[r²SCAN + spin-orbit coupling] Sm2O2(CN2) in P-3m1, holes: Seebeck coefficient at 600 K (doping 1e+18 per cm³) = 807 μV/K, Seebeck coefficient at 600 K (doping 1e+19 per cm³) = 609 μV/K, Seebeck coefficient at 600 K (doping 1e+20 per cm³) = 411 μV/K, Seebeck coefficient at 600 K (doping 1e+21 per cm³) = 218 μV/K
[HSE06 + spin-orbit coupling] Ag5 Bi1 Se4 in Immm, conduction electrons: Seebeck coefficient at 600 K (doping 1e+18 per cm³) = -87 μV/K, Seebeck coefficient at 600 K (doping 1e+19 per cm³) = -310 μV/K, Seebeck coefficient at 600 K (doping 1e+20 per cm³) = -153 μV/K, Seebeck coefficient at 600 K (doping 1e+21 per cm³) = -67 μV/K
[HSE06 + spin-orbit coupling] Ba4 Bi2 O1 in P21/m, conduction electrons: Seebeck coefficient at 600 K (doping 1e+18 per cm³) = -384 μV/K, Seebeck coefficient at 600 K (doping 1e+19 per cm³) = -210 μV/K, Seebeck coefficient at 600 K (doping 1e+20 per cm³) = -110 μV/K, Seebeck coefficient at 600 K (doping 1e+21 per cm³) = -34 μV/K
[r²SCAN + spin-orbit coupling] delafossite CuScO2 in R-3m, conduction electrons: Seebeck coefficient at 600 K (doping 1e+18 per cm³) = -685 μV/K, Seebeck coefficient at 600 K (doping 1e+19 per cm³) = -487 μV/K, Seebeck coefficient at 600 K (doping 1e+20 per cm³) = -293 μV/K, Seebeck coefficient at 600 K (doping 1e+21 per cm³) = -130 μV/K